SevenNet-l3i5 (machine-learned potential) gives rock-salt SnSe (Fm-3m) a cell volume of 222.7 Å³ and a number of atoms in the cell of 8.
r2SCAN meta-GGA predicts that Zr₃Sn₂Se₈ (C2/m, monoclinic) has a cell volume (26 atoms) of 740.0 Å³.
PET-MAD-S 1.6 (machine-learned potential) gives Pb₂Si₂CGe₃ (Cmm2, orthorhombic) a cell volume of 365.9 Å³ and a number of atoms in the cell of 16.
MACE-MPA-0 (machine-learned potential) predicts that BPS₂O₂ (C2, monoclinic) has a cell volume (Z = 2) of 186.3 Å³.
PET-MAD-S 1.6 (machine-learned potential) gives TaPt5 (Cmmm) a cell volume (12 atoms) of 186.9 Å³.
HSE06 hybrid DFT predicts that Al₆Ga₂Mn (P-62m, hexagonal) has a cell volume of 139.9 Å³ and a number of formula units Z of 1.
r2SCAN meta-GGA gives Sr2Bi2O2S3 (C2/m) a cell volume (18 atoms) of 411.8 Å³ and a volume per atom of 22.88 Å³.
r2SCAN meta-GGA gives ZrV5N6 (P-3m1) a cell volume (Z = 1) of 110.0 Å³.
r2SCAN meta-GGA predicts that ordered Sc₀.₂₅Al₀.₇₅N (Pm, monoclinic) has a cell volume (8 atoms) of 90.63 Å³.
DFT (PBEsol) gives CsCl-type RuTi a cell volume of 28.24 Å³ and a number of formula units Z of 1.
r2SCAN meta-GGA gives Cu₂Os₂LaC (P4/mmm, tetragonal) a cell volume of 92.58 Å³ and a number of atoms in the cell of 6.
rev-vdW-DF2 gives Bi₂CuLiO₂S₂ (P-4m2, tetragonal) a cell volume of 129.3 Å³ and a number of formula units Z of 1.
HSE06 hybrid DFT gives SnMgF₆ (Fm-3m, cubic) a cell volume of 492.5 Å³ and a number of atoms in the cell of 32.
r²SCAN+rVV10 predicts that Sc11Nb3O24 (P1) has a cell volume of 428.3 Å³ and a number of formula units Z of 1.
r2SCAN meta-GGA gives CaGa2Se2S2 (Cccm) a cell volume (28 atoms) of 670.3 Å³.
r2SCAN meta-GGA gives CoV₂Ge (P2₁/m, monoclinic) a cell volume (8 atoms) of 101.7 Å³ and a volume per atom of 12.71 Å³.